According to r2SCAN0, KZnP (P4/nmm, tetragonal) has a computed minimum direct band gap of 2.048 eV.
At the DFT-r2SCAN level, Mg3Pd4Al2 (P-3m1, trigonal) shows a density of electronic states g(E) within roughly 0.2 eV on either side of the Fermi level of 0.350 states/eV per atom.
According to DFT-r2SCAN, LaMnRhSi2 (I-4m2, tetragonal) (remark: metallic, and in good metals electrons carry most of the heat) has a Pugh's ductility index (B/G) of 1.57, a longitudinal sound velocity of 5.75 km s⁻¹, a S-wave velocity V_S of 3.38 km s⁻¹, a v_m of 3.74 km s⁻¹, a Debye temperature (Θ_D) of 427 K and a minimum lattice contribution to the thermal conductivity of 1.0 W/(m·K).
According to r2SCAN with spin–orbit coupling, C15H11FO (P-1) has a valence-band spin splitting of 0.00 meV, a spin-splitting parameter α of the valence band of 0.00 eV Å, a conduction-band spin splitting of 0.00 meV and a coefficient α of the linear-in-k spin splitting in the conduction band of 0.00 eV Å.
At the r2SCAN and r2SCAN+rVV10 level, ordered W0.5Mo0.5S2 (P-3m1, trigonal) shows an ε_s of 11.2.
At the DFT-r2SCAN level, LaInAl (Pnma) shows an absolute value of the nuclear quadrupole coupling constant of indium of 133 MHz, a max. NQR freq. (In) of 22.1 MHz, an EFG tensor eigenvalue V_zz for Al of 1.43 ×10²¹ V/m², an EFG asymmetry (Al) of 0.25, an absolute value of the nuclear quadrupole coupling constant of aluminum of 5.07 MHz and a max. NQR freq. (Al) of 1.50 MHz.
According to DFT-HSE06, IrPt4Pd3(1 0 0) surface (I4/mmm, tetragonal) (thickness t = 3.9 Å) has a computed energy band gap of 0.00 eV.
At the DFT-r2SCAN level, Pt2AgIn4 (R-3m, rhombohedral) shows a resistivity–mean free path product along the worst axis of 19.1 ×10⁻¹⁶ Ω m².
According to HSE06+BSE, SrO2 (strontium dioxide) (C2/c, monoclinic) has a binding energy of the first direct exciton of 2.490 eV, a lowest bright exciton energy of 4.666 eV and a refractive index n at 589 nm with electron-hole interaction of 1.836.
At the r2SCAN+rVV10 level, Zn2GaCr3Te8 (R-3m, rhombohedral) shows a shear modulus of 28.0 GPa, a Young's modulus E of 72.6 GPa, a negative ratio of transverse to axial strain of 0.29, a mass density of 6.18 g/cc, a bulk modulus of 58.8 GPa and a universal anisotropy factor A_U of 0.29.
According to DFT-PBEsol, Li incorporated on the Cu sublattice (Li_Cu) (site 2 of 3) in Y6CoCu5 (C2/m, monoclinic) (on 1 of 10 sublattice sites) has a density of electronic states g(E) within roughly 0.4 eV on either side of the Fermi level of 0.725 states/eV per atom.
At the the study of a defect (r2SCAN+rVV10, against HSE06's band edges) level, Bi incorporated on the Te sublattice (Bi_Te) in ordered Mg0.8Cd0.2Te (P3m1, trigonal) shows a defect formation enthalpy at mid-gap E_F under the growth conditions most favourable to the defect of 1.14 eV.
At the r2SCAN+rVV10 with HSE06 band edges level, a S vacancy (V_S) in ordered Hg0.75Cd0.25S (Pmn21, orthorhombic) (under growth conditions most conducive to the defect, on the 2a site at (0, 0.83, 0.13)) (remark: further charges may be stable) shows a formation energy (charge +2, Fermi level at VBM) of -0.24 eV and a formation energy (charge 0, Fermi level at VBM) of 0.97 eV.
According to DFT-r2SCAN, the (0001) surface of C14 MoBe2 (P63/mmc) (ending in 3 Be over Mo) has a WF of 4.88 eV.
At the BEEF-vdW level, Ba2SrMgSe2S2 (Pm, monoclinic) (1/1 SL) (remark: doubtful: it includes the strain energy of another functional's geometry) shows a formation energy per atom of -1.89 eV/atom.
According to DFT-r2SCAN, Y3Mg3PdCu2 (P-62m) has a shortest Mg–Pd bond length of 2.71 Å, a shortest Mg–Cu bond length of 2.87 Å and a shortest Y–Cu bond length of 3.02 Å.
According to DFT-PBEsol, Mg2YBiO6 (R3) (remark: doubtful) has a hole conductivity effective mass (directional harmonic mean) of 3.308 m₀.
At the SOGGA level, β-UCdO4(0 1 0) surface (thickness t = 7.1 Å) shows a surface electron affinity χ of 4.62 eV.
At the DFT-r2SCAN level, Te incorporated on the S sublattice (Te_S) (4-fold site) in V3S4 (trivanadium tetrasulfide) (P63/m, hexagonal) (on 1 of 16 sublattice sites) shows a density of electronic states g(E) within roughly 0.4 eV on either side of the Fermi level of 0.522 states/eV per atom.
At the DFT-r2SCAN level, La2PdCuZn4 (Amm2) shows an absolute value of the nuclear quadrupole coupling constant of copper of 40.7 MHz and a max. NQR freq. (Cu) of 20.4 MHz.
At the DFT-r2SCAN level, Nd2Rh4Sn3 (Cmce, orthorhombic) shows a mean atomic volume of 20.2 A^3/atom.
At the DFT-r2SCAN level, a neutral Nb vacancy in Sr5Nb4O15 (P-3c1) (site 4c at 0 0 0.09, Nb-rich) shows a formation energy before geometry optimization of 18.85 eV and a change in net magnetisation of 1 μ_B.
At the DFT-r2SCAN level, PdCuSn4 (I4/mcm, tetragonal) shows an unscreened plasma energy of the conduction electrons of 5.44 eV, a lowest principal unscreened plasma frequency of 4.86 eV, a lowest plasmon energy ħω_pl of 13.57 eV, a plasmonic figure of merit −ε′/ε″ at 633 nm of 0.66, a solar absorptance at zero transmittance of 25 % and a VLT (10 nm film) of 14 %.
At the DFT-r2SCAN level, HfNiPdPt (Pmmm, orthorhombic) shows an absorption cross section per particle volume (C_abs/V) for a small sphere immersed in water, 400 to 700 nm of 7.3 μm²/μm³ and an absorption cross section per particle volume (C_abs/V) for a small sphere immersed in water, 700 to 1350 nm of 1.3 μm²/μm³.
According to DFT-HSE06, Y3TiN4 (Cmmm) (on the lattice of Y3ZrN4) has a computed energy band gap of 0.00 eV.
At the r2SCAN+U level, Rb4U3O10 (Cmmm, orthorhombic) shows a computed energy band gap of 1.39 eV.
According to DFT-r2SCAN, Ce2TiReN6 (P21/c, monoclinic) has a Ce 5d PDOS at E_F (states/eV/Ce atom) of 0.065, a Ce 4f PDOS at E_F (states/eV/Ce atom) of 0.84, a Ti 3d PDOS at E_F (states/eV/Ti atom) of 0.33, a Re 5d PDOS at E_F (states/eV/Re atom) of 0.83 and a N 2p PDOS at E_F (states/eV/N atom) of 0.10.
According to r2SCAN with spin–orbit coupling, holes in SC16 copper monochloride (remark: The undoped crystal's own electrons and holes change the coefficient by 10 μV/K or more up to 10¹⁸ per cm³ at 600 K and up to 10¹⁹ at 900 K, and the second set's often at heavier doping and lower temperature too. Those values, of which some even have their sign reversed, hang on the gap, and on giving electrons and holes the same relaxation time. r2SCAN usually makes a gap too narrow. HSE06 gives these bands a gap of 2.13 eV) has a maximum power factor divided by relaxation time at 300 K of 15 ×10¹⁰ W/(m K² s), a maximum power factor divided by relaxation time at 600 K of 26 ×10¹⁰ W/(m K² s) and a maximum power factor divided by relaxation time at 900 K of 28 ×10¹⁰ W/(m K² s).
At the r2SCAN+rVV10 level, Cs4La3BiS8 (R-3m) shows an EFG tensor eigenvalue V_zz for La of 6.91 ×10²¹ V/m², an EFG asymmetry (La) of 0.07, an absolute value of the nuclear quadrupole coupling constant of lanthanum of 34.4 MHz, a max. NQR freq. (La) of 7.38 MHz, an EFG tensor eigenvalue V_zz for Bi of -4.89 ×10²¹ V/m² and an EFG asymmetry (Bi) of 0.00.
At the r2SCAN+rVV10 level, C10H8Br2N2Pd (C2/c, monoclinic) shows a mean Bader charge on nitrogen atoms of -1.26 e, a mean Bader charge on hydrogen atoms of 0.11 e, a mean Bader charge on palladium atoms of 0.65 e, a mean Bader charge on carbon atoms of 0.19 e and a mean Bader charge on bromine atoms of -0.48 e.
At the DFT-HSE06 level, CuTiSnS4 (Imma, orthorhombic) shows a computed energy band gap of 0.00 eV.
At the r2SCAN+DMFT at 600 K with a fixed double counting, paramagnetic level, tetragonal pentatantalum trisilicide shows a DMFT spectral gap in the paramagnetic state of 0.0 eV, a mass enhancement m*/m from DFT+DMFT of 1.06, an electronic specific heat coefficient γ per formula unit from dynamical mean-field theory of 6.1 mJ/(mol K²), a highest DMFT-calculated instantaneous local moment along the quantization axis of 1.67 μ_B and a maximum persistent local moment μ_loc (one Cartesian component, paramagnetic DMFT) of 0.05 μ_B. Measurements on Ta5Si3 (I4/mcm) find a band gap of 0 eV (metallic, no gap).